First-principles data

CsHgF2 (P4/nmm) by r²SCAN => net magnetic moment 0.00 μB/formula unit
orthorhombic intermetallic Na2AuBi (Cmcm, No. 63) by r²SCAN => net magnetic moment 0.00 μB/formula unit
monoclinic O4Y2 (C2/m, No. 12) by r²SCAN => net magnetic moment 0.00 μB/formula unit
tetragonal intermetallic MnCoRu14 (P4/mmm, No. 123) by r²SCAN => net magnetic moment 0.00 μB/formula unit
monoclinic thallium molybdenum chloride TlMoCl4 (C2/m, No. 12) by r2SCAN+rVV10 => net magnetic moment 0.00 μB/formula unit
hexagonal intermetallic RbCo5In6 (P6/mmm, No. 191) by r²SCAN => net magnetic moment 8.29 μB/formula unit
monoclinic rubidium gallium oxide Rb3GaO3 (C2/m, No. 12) by r²SCAN => net magnetic moment 0.00 μB/formula unit
Zr4Zn2N (Fd-3m) by r²SCAN => net magnetic moment 0.00 μB/formula unit
BaYbFe4O7 (I-4) by r²SCAN (remark: 4f moments left out; another spin order may be lower) => net magnetic moment 18.00 μB/formula unit
HfTi2VSe8 (Pmmm) by r²SCAN (remark: another spin order may be lower) => net magnetic moment 1.18 μB/formula unit
orthorhombic thallium silver indium telluride Tl2Ag3InTe4 (Pmn21, No. 31) by r2SCAN+rVV10 => net magnetic moment 0.00 μB/formula unit
trigonal BPtS3 (P-31m, No. 162) by r²SCAN => net magnetic moment 0.00 μB/formula unit
tetragonal intermetallic LaMg4Ni2 (P42/mnm, No. 136) by r²SCAN => net magnetic moment 0.00 μB/formula unit
CrCl2 (Pnnm) by HSEsol (remark: in its own antiferromagnetic order) => net magnetic moment 0.00 μB/formula unit
hexagonal titanium ruthenium silicide Ti6RuSi2 (P-62m, No. 189) by r²SCAN => net magnetic moment 0.00 μB/formula unit
cubic titanium aluminum carbide Ti6Al2C (Fm-3m, No. 225) by r²SCAN => net magnetic moment 2.31 μB/formula unit
cubic intermetallic MgGa3 (Pm-3m, No. 221) by r²SCAN => net magnetic moment 0.00 μB/formula unit
SrCuScF6 (P-1) by r²SCAN => net magnetic moment 0.00 μB/formula unit
monoclinic bismuth nickel oxide Bi4Ni2O9 (P21/c, No. 14) by r2SCAN+U => net magnetic moment 0.00 μB/formula unit
LaMn2GeSi (I4mm) by MS-PBEl (remark: other calculations of this phase find no net moment) => net magnetic moment 4.32 μB/formula unit
trigonal As4Si19 (P3m1, No. 156) by r2SCANh => net magnetic moment 0.00 μB/formula unit
tetragonal intermetallic PdPtBe (P4/mmm, No. 123) by r²SCAN (remark: the magnetic order is undecided) => net magnetic moment 0.11 μB/formula unit
tetragonal intermetallic CrCo2Ga (I4/mmm, No. 139) by r²SCAN (remark: another spin order may be lower) => net magnetic moment 3.10 μB/formula unit
trigonal copper hafnium sulfide CuHf4S8 (P3m1, No. 156) by r²SCAN => net magnetic moment 0.00 μB/formula unit